Simulation summary

r2SCAN+rVV10 with HSE06 band edges predicts that Tm_Dy in rhombohedral DyRbS₂ (space group R3̄m) (remark: 4f levels left out) has an E(0/+1) - E_VBM of 0.01 eV and an E_CBM - E(0/+1) of 3.19 eV.
HSE06 predicts that F_Te in monoclinic In₂Ag₂Te₃S (space group C2) (2a site at (0, 0.73, 0)) has an E(0/+1) - E_VBM of 1.05 eV and an E_CBM - E(0/+1) of 0.01 eV.
HSE06 predicts that a nearest-neighbor In_Hf–Liᵢ pair in m-hafnium(IV) oxide has an E(0/+1) - E_VBM of 0.31 eV and an E_CBM - E(0/+1) of 5.38 eV.
DD-RSH-CAM gives Y_Cd in wurtzite cadmium(II) selenide (space group P6₃mc) (remark: further charges may be stable) an E(0/+1) - E_VBM of 2.09 eV and an E_CBM - E(0/+1) of 0.02 eV.
HSE06 predicts that V_O in cuspidine-type Ga₂Pr₄O₉ (4e site (0.42, 0.0, 0.11)) (remark: further charges may be stable; 4f levels left out) has an E(+1/+2) - E_VBM of 3.58 eV, an E_CBM - E(+1/+2) of 1.57 eV, an E(0/+1) - E_VBM of 4.49 eV and an E_CBM - E(0/+1) of 0.66 eV.
r2SCAN with HSE06 band edges predicts that Si_Mg in akimotoite (magnesium metasilicate) (space group R3̄) has an E(+1/+2) - E_VBM of 5.56 eV, an E_CBM - E(+1/+2) of 2.58 eV, an E(0/+1) - E_VBM of 5.57 eV, an E_CBM - E(0/+1) of 2.56 eV, an E(-1/0) - E_VBM of 7.18 eV and an E_CBM - E(-1/0) of 0.95 eV.
HSE06 gives O vacancy in amorphous Ta2O5 (mean over sites) (remark: this method failed its lab check; a learned potential made the glass) an E(-2/0) - E_VBM of 4.66 eV and an E_CBM - E(-2/0) of 0.22 eV.
r2SCAN with HSE06 band edges predicts that Si on Ga's site in InGa7O12 (space group P-1) (site 2i at 0.42 0.41 0.79) has an E(0/+1) - E_VBM of 3.90 eV and an E_CBM - E(0/+1) of 0.03 eV.
HSE06 predicts that V_Ca in cubic Ca₃AsCl₃ (space group Pm3̄m) (remark: further charges may be stable) has an E(-2/-1) - E_VBM of 1.16 eV and an E_CBM - E(-2/-1) of 1.57 eV.
r²SCAN gives Pt_In in a-In₂O₃ (averaged over sites) (remark: the same calculation in HSE06 failed its lab check; a learned potential made the glass; only 2 of 6 sites gave a value) an E(-2/-1) - E_VBM of 2.67 eV, an E(-3/-2) - E_VBM of 2.19 eV and an E(-3/-1) - E_VBM of 2.43 eV.
HSE06 gives Re_Ga in a-InGaZnO₄ (averaged over sites) (remark: this method failed its lab check; a learned potential made the glass; only 2 of 6 sites gave a value) an E(-1/0) - E_VBM of 3.12 eV, an E_CBM - E(-1/0) of -0.43 eV, an E(-1/+1) - E_VBM of 3.09 eV and an E_CBM - E(-1/+1) of -0.40 eV.
r2SCAN+rVV10 with HSE06 band edges predicts that Li_Mg in cubic Hg₃MgSe₄ (space group P4̄3m) (remark: further charges may be stable) has an E(-1/+1) - E_VBM of 0.07 eV and an E_CBM - E(-1/+1) of 0.69 eV.
r2SCAN with HSE06 band edges predicts that Br_S in orthorhombic Th₂S₅ (space group Pbcn) (crystallographic site 4c, frac. coords. [0, 0.75, 0.25]) has an E(-1/+1) - E_VBM of 2.19 eV and an E_CBM - E(-1/+1) of 0.55 eV.
HSE06 predicts that V_Ga in orthorhombic AlGaSr₂Se₅ (space group Cmc2₁) (remark: further charges may be stable) has an E(+1/+3) - E_VBM of 0.51 eV, an E_CBM - E(+1/+3) of 1.75 eV, an E(-1/+1) - E_VBM of 0.74 eV, an E_CBM - E(-1/+1) of 1.53 eV, an E(-3/-1) - E_VBM of 1.50 eV and an E_CBM - E(-3/-1) of 0.77 eV.
DD-RSH-CAM gives interstitial Ge in kyanite-type Al2GeO5 (space group P-1) (remark: further charges may be stable) an E(+2/+4) - E_VBM of 4.73 eV, an E_CBM - E(+2/+4) of 3.39 eV, an E(0/+2) - E_VBM of 6.19 eV and an E_CBM - E(0/+2) of 1.93 eV.
HSE06 gives F_O in monoclinic VMgBiO₅ (space group P2₁/c) (4e site (0.24, 0.03, 0.98)) (remark: further charges may be stable) an E(0/+1) - E_VBM of 2.97 eV and an E_CBM - E(0/+1) of 1.43 eV.